v2-sregTM predicts that RuIr5Ga4 in P4/mmm, tetragonal has a density of states within about 0.2 eV of the Fermi level of 0.483 states/eV per atom.

DFT (PBEsol) predicts that Fe3Cu4 in R3, rhombohedral (on the lattice of Fe3Ni4) has a density of states within about 0.2 eV of the Fermi level of 0.662 states/eV per atom, a spin polarisation near the Fermi level of -31.92 % and a largest spin moment on one atom of 2.199 μB.

DFT (PBEsol) gives B11 TiAg in P4/nmm, tetragonal (+1.6% uniaxial strain along [110]) a density of states within about 0.2 eV of the Fermi level of 0.438 states/eV per atom, a mean Fermi velocity of 3.954 10⁵ m/s, an energy relative to the unstrained cell of 1.049 meV/atom and a uniaxial stress, positive in tension of 1.216 GPa.

HSE12s predicts that Mo8Cr in I4/mmm (+2% biaxial strain in the (001) plane) has a density of states within about 0.2 eV of the Fermi level of 0.465 states/eV per atom.

HSE06 hybrid DFT predicts that InSi5 in P4/mmm has a density of states within about 0.2 eV of the Fermi level of 0.376 states/eV per atom.

OFR2 gives Au4In3Sb3 in P3m1, trigonal (-1% biaxial strain in the (0001) plane) a density of states within about 0.2 eV of the Fermi level of 0.370 states/eV per atom.

HSE06 hybrid DFT predicts that HfZrLi2 in P4mm (on the lattice of HfZrAg2) has a density of states within about 0.2 eV of the Fermi level of 0.562 states/eV per atom and a mean Fermi velocity of 4.382 10⁵ m/s.

HSE06 hybrid DFT predicts that a (101) thin film of Pt4AgCu5 (about 8 Å thick ({501} on the underlying tetragonal axes), with Ni for the outermost Cu) has a density of states within about 0.2 eV of the Fermi level of 0.360 states/eV per atom, a spin polarisation near the Fermi level of -3.00 % and a largest spin moment on one atom of 1.031 μB.

DFT (PBEsol) gives BaYFe2O5 in P4/mmm a density of states within about 0.2 eV of the Fermi level of 0.401 states/eV per atom, a spin polarisation near the Fermi level of -34.44 % and a largest spin moment on one atom of 3.008 μB.

rSCAN gives Ba2CuN2 in I4/mmm, tetragonal a density of states within about 0.2 eV of the Fermi level of 0.725 states/eV per atom.

r2SCAN meta-GGA gives a (010)-oriented surface of Sr3Pd2Sn3 in C2/m, monoclinic (4.7 Å film) (remark: doubtful) a density of states within about 0.2 eV of the Fermi level of 0.382 states/eV per atom.

rev-vdW-DF2 gives AgCuHgPbTe4 in I-4 a density of states within about 0.2 eV of the Fermi level of 0.295 states/eV per atom.